DFT results

According to r2SCAN+U, V4O7F5 [P1] has a number of 3d electrons per vanadium atom in filled states of 2.8, a DOS-weighted average of E − E_VBM over occupied V 3d states of -4.57 eV, a number of 2p electrons per oxygen atom in filled states of 4.6, a DOS-weighted average of E − E_VBM over occupied O 2p states of -3.65 eV, a number of 2p electrons per fluorine atom in filled states of 5.6 and a DOS-weighted average of E − E_VBM over occupied F 2p states of -4.51 eV.

According to r2SCAN+U, Ra6PuO8 [Fm-3m] has a depth of the other spin channel's band edge below the valence band maximum of 0.86 eV and a spin splitting between the conduction band edges of 0.04 eV.

At the r2SCAN+U level, Ba1 Cu1 O6 Se2 [P21/c, monoclinic] shows an average partial charge on barium by Bader partitioning of 1.70 e, an average partial charge on copper by Bader partitioning of 1.25 e, an average partial charge on selenium by Bader partitioning of 2.01 e and an average partial charge on oxygen by Bader partitioning of -1.16 e.

According to r2SCAN+rVV10, BaSe [Pm-3m] has a pressure coefficient dω/dp of the highest optical phonon of 6.4 cm-1/GPa, a Grüneisen parameter γi of the highest-wavenumber mode of 3.30, a lowest mode Grüneisen parameter γi, excluding modes below 50 cm-1 of 3.3 and a bulk modulus of 45 GPa. Experimentally, BaSe (Fm-3m) has a bulk modulus of 43 GPa (high-pressure x-ray diffraction).

At the r2SCAN+rVV10 level, amorphous Sn68In16Zn16 oxide (remark: a learned potential made the glass; this method failed its lab check; its conductivities tend to be low) shows an Allen-Feldman thermal conductivity at 600 K of 0.925 W m-1 K-1.

According to r²SCAN, Bi1 La1 Rh2 [R-3m, rhombohedral] has a CIE 1976 lightness of 74, a CIELAB a* of 0.00, a b* value of -1 and a C* value in CIELAB color space of 1.

At the HSE level, F2 H4 Lu1 Sc1 [I4/mmm, tetragonal] shows a mass density of 3.253 g cm⁻³, a mean nearest-neighbour distance of 1.979 Å, a lattice parameter a of 5.674 Å, a unit cell dimension c of 8.308 Å and an average of the 6 shortest interatomic distances from the Sc site of 1.970 Å.

According to GGA-PBEsol, Al2 N2 Nb1 V3 [P3m1, trigonal] (+1.5% (11-20) biaxial strain) has a DOS within ~0.2 eV of EF of 0.627 states/eV per atom, an E_strain of 6.693 meV/atom and an average in-plane stress (tensile positive) of 5.822 GPa.